NaBa4F10 [#12] by r²SCAN -> net magnetization 0.1 μB per atom
BaMg2Bi2 [#164], negative charge carriers (e⁻) by HSE06 + spin-orbit coupling -> S (300 K, doping 1e+18 cm⁻³) -432 μV/K, S (300 K, doping 1e+19 cm⁻³) -276 μV/K, S (300 K, doping 1e+20 cm⁻³) -134 μV/K, S (300 K, doping 1e+21 cm⁻³) -37 μV/K
Mn12Ge5 [R32] by r²SCAN+rVV10 -> electronic DOS in a window of about ±0.4 eV centered on the Fermi energy 0.676 states/eV per atom, spin polarization around the Fermi energy -47.75 %, largest local magnetic moment (spin contribution) 3.797 μB
Y3WO7 [#20] by r²SCAN+U (remark: has imaginary modes) -> most negative phonon frequency -93 cm⁻¹, ω_max 836 cm⁻¹